Simulation summary

At the r²SCAN level, UB₁₂ (Fm-3m) shows a unit cell volume of 411.8 Å³ and a number of formula units Z of 4.